DFT results

## Cd2ZnSeSTe in C2
r2SCAN+D4 results
formation energy: -0.71 eV/atom

## CaLa2Au6 in P6/mmm, #191
r²SCAN results
resistivity times mean free path along worst axis: 18.6 ×10⁻¹⁶ Ω m²

## RaMnF6 in R-3m, #166
r2SCAN+U results
energy above hull: 0.0 meV/atom
density: 5.62 g/cm³
formation energy with spin-orbit coupling: -3.272 eV/atom

## melt-quenched amorphous Si40N40O20, N antisite on the O site (N_O), arithmetic mean over sites
HSE results
remark: this method failed its lab check in oxides; a learned potential made the glass
effective correlation energy U (charge 0): 0.78 eV

## TmMg(110)/TbMg(110)
r2SCAN+rVV10 results
work of separation: 2.29 J/m²
shortest distance across: 3.25 Å
contact potential: 0.11 eV

## C5H9N3S in P-1, #2
r2SCAN+rVV10 results
mean Bader basin volume (C): 9.7 Å³
mean Bader basin volume (H): 5.7 Å³
mean Bader basin volume (N): 14.0 Å³
mean Bader basin volume (S): 32.2 Å³

## K3Mg(CO3)(PO4) in Pmmn, #59
HSE results
theoretical least direct gap: 6.58 eV
theoretical band gap with spin-orbit coupling: 6.58 eV

## NaAu (sodium auride) in Fm-3m, #225
HSE results
volume: 27.4 Å³/atom

## Sr5Sn2P6 in Pbam, #55
r2SCAN+rVV10 results
highest phonon frequency: 336 cm-1
highest longitudinal phonon frequency at gamma: 336 cm-1
mean phonon frequency: 170 cm-1
Debye temperature of the mean phonon frequency: 326 K
widest phonon gap: 15 cm-1
zero point energy: 31.6 meV/atom

## RhGaAl2 in Cmcm
r²SCAN results
unscreened plasma energy of free electrons: 4.69 eV
least unscreened plasma energy over polarisations: 3.93 eV
lowest plasmon: 18.17 eV
sunlight absorbed by an opaque piece: 45 %
daylight through a 10 nm film: 22 %
width of hyperbolic range: 0.00 eV

## Cs2KWF6 in R-3m, #166
r2SCAN+U results
electron density of states mass: 0.31 m_e
effective density of conduction states at 300 K: 4.2e+18 per cm³
distance to the next conduction band of its spin: 1.27 eV
distance to the conduction bottom of the other spin: 0.26 eV
hole density of states mass: 18 m_e
effective density of valence states at 300 K: 1.8e+21 per cm³

## melt-quenched amorphous HfO2–La2O3–SiO2 (68.9 mol% HfO2, 13 mol% La2O3, 18.1 mol% SiO2)
r2SCAN with HSE06's shift results
remark: a learned potential made the glass
theoretical Tauc gap: 5.700 eV
refractive index at 633 nm: 1.987

## DyPSe4 in P-1
r2SCAN+rVV10 results
remark: 4f levels left out
energy above hull: 0.0 meV/atom
density: 5.26 g/cm³

## CuAuIn2 in Amm2
r²SCAN results
resistivity times mean free path along worst axis: 10.8 ×10⁻¹⁶ Ω m²

## La2Pt4Ga5 in Fmmm, #69
r²SCAN results
states at the Fermi level: 0.31 per eV per atom

## Ba5Ir2O10 in C2221, #20
r2SCAN shifted to the HSE06 gap results
theoretical onset above band gap: 0.00 eV
onset of direct absorption at 10 per μm: 1.42 eV
direct absorption at 589 nm: 7.9 per μm
efficiency of an ideal solar cell 0.5 μm thick by direct absorption: 33.1 %

## ZnSnSb2 in I-42d, electrons
r2SCAN + SOC results
remark: The undoped crystal's own electrons and holes change the coefficient by 10 μV/K or more up to 10¹⁹ per cm³ at 600 K and up to 10¹⁹ at 900 K, and the second set's often at heavier doping and lower temperature too. Those values hang on the gap, and on giving electrons and holes the same relaxation time. r2SCAN usually makes a gap too narrow
Seebeck coefficient at 300 K (doping 1e+18 per cm³): -163 μV/K
Seebeck coefficient at 300 K (doping 1e+19 per cm³): -160 μV/K
Seebeck coefficient at 300 K (doping 1e+20 per cm³): -83 μV/K

## BaPTe3 in P21/c, #14
r2SCAN+rVV10 results
mean Bader basin volume (Ba): 29.1 Å³
mean Bader basin volume (P): 19.0 Å³
mean Bader basin volume (Te): 42.3 Å³

## 1L-InSe in contact with IrO2(110)
r2SCAN+rVV10 results
unrelaxed work of separation: 0.596 J/m²
spacing: 2.024 Å
work function of the contact: 5.973 eV
change of vacuum level on adding the sheet: -1.000 eV

## As2Se2S in R-3m
r2SCAN+rVV10 results
energy above hull: 46 meV/atom
cohesive energy: 3.03 eV/atom
density: 5.10 g/cm³

## L12 Pt3Sn in Pm-3m, #221
WC results
density of states within about 0.2 eV of the Fermi level: 0.313 states/eV per atom
mean Fermi velocity: 3.053 10⁵ m/s

## La2(SO4)3 (lanthanum sulfate) in R-3c, #167
r2SCAN + SOC results
valence spin splitting: 0.00 meV
valence spin splitting coefficient α: 0.00 eV Å
conduction spin splitting: 0.00 meV
conduction spin splitting coefficient α: 0.00 eV Å

## Rb2PbGeI6 in Fm-3m, #225
r2SCAN+rVV10 shifted to the HSE06 gap results
direct absorption at 589 nm: 13 per μm
efficiency of an ideal solar cell 0.5 μm thick by direct absorption: 31.2 %

## Sc2CF in I41/amd, #141
GGA-PBEsol results
density: 4.04 g/cm³
energy above competing phases: 67 meV/atom
states at Fermi level: 0.34 per eV per atom